Computed values

Sr2NpMoO6 (space group No. 14); r2SCAN+U; energy above the hull (EAH): 33 meV atom⁻¹; mass density: 7.02 g/cm^3
Lu2O2Se (space group P-3m1); DFT (r2SCAN); energy above the hull (EAH): 0.0 meV atom⁻¹; E_coh: 6.72 eV atom⁻¹; mass density: 9.45 g/cm^3
CaSn4Se5 (space group No. 71); r2SCAN+rVV10; energy above the hull (EAH): 51 meV atom⁻¹; E_coh: 3.76 eV atom⁻¹; mass density: 5.63 g/cm^3; DFT+SOC formation energy: -0.790 eV atom⁻¹
Na10YbSn12 (space group No. 217); DFT (r2SCAN); energy above the hull (EAH): 0.0 meV atom⁻¹; E_coh: 2.59 eV atom⁻¹; mass density: 4.33 g/cm^3; DFT+SOC formation energy: -0.329 eV atom⁻¹
Eu(NH3)2Br2 (space group C2/m); r2SCAN+rVV10; energy above the hull (EAH): 0.0 meV atom⁻¹; E_coh: 3.56 eV atom⁻¹; mass density: 3.16 g/cm^3
rhenium(VI) oxytetrafluoride (space group No. 15); r2SCAN+rVV10; energy above the hull (EAH): 0.0 meV atom⁻¹; E_coh: 4.68 eV atom⁻¹; mass density: 5.65 g/cm^3; DFT+SOC formation energy: -2.265 eV atom⁻¹
Ca5V3O13 (space group No. 176); DFT (r2SCAN); energy above the hull (EAH): 9 meV atom⁻¹; E_coh: 5.94 eV atom⁻¹; mass density: 3.21 g/cm^3
calcium bismuthide (space group No. 164); r2SCAN+rVV10; energy above the hull (EAH): 27 meV atom⁻¹; E_coh: 3.38 eV atom⁻¹; mass density: 5.11 g/cm^3; DFT+SOC formation energy: -1.005 eV atom⁻¹ [observed: formation enthalpy = -448 kJ/mol (La2O3 type (D5_2), 298 K)]
manganese(II) sulfate (space group No. 62); r2SCAN+U; energy above the hull (EAH): 0.0 meV atom⁻¹; mass density: 3.36 g/cm^3 [observed: MnSO4 (α, Cmcm): density = 3.47 g/cm³ (X-ray density, from lattice constants)]
Rb2HPO4 (space group No. 4); DFT (r2SCAN); energy above the hull (EAH): 0.0 meV atom⁻¹; E_coh: 4.50 eV atom⁻¹; mass density: 3.34 g/cm^3
Sillén X1 phase BaBiO2Br; DFT (r2SCAN); energy above the hull (EAH): 0.0 meV atom⁻¹; E_coh: 4.41 eV atom⁻¹; mass density: 6.52 g/cm^3; DFT+SOC formation energy: -2.065 eV atom⁻¹
C20O2I2F8 (space group No. 14); r2SCAN+rVV10; energy above the hull (EAH): 345 meV atom⁻¹; E_coh: 5.73 eV atom⁻¹; mass density: 2.78 g/cm^3; DFT+SOC formation energy: -0.420 eV atom⁻¹
C26H24Cl2CoN4O8 (space group No. 2); r2SCAN+rVV10; energy above the hull (EAH): 211 meV atom⁻¹; E_coh: 5.04 eV atom⁻¹; mass density: 1.63 g/cm^3
yttrium oxyorthogermanate (space group No. 62); DFT (r2SCAN); energy above the hull (EAH): 0.0 meV atom⁻¹; E_coh: 6.47 eV atom⁻¹; mass density: 5.25 g/cm^3 [observed: Y2GeO5 (phase not stated): density = 4.83 g/cm³]
stannite Cu2BeSnS4; DFT (r2SCAN); energy above the hull (EAH): 26 meV atom⁻¹; E_coh: 3.94 eV atom⁻¹; mass density: 4.34 g/cm^3; DFT+SOC formation energy: -0.609 eV atom⁻¹
K2Ga2As2O (space group C2/m); DFT (r2SCAN); energy above the hull (EAH): 6 meV atom⁻¹; E_coh: 3.29 eV atom⁻¹; mass density: 4.01 g/cm^3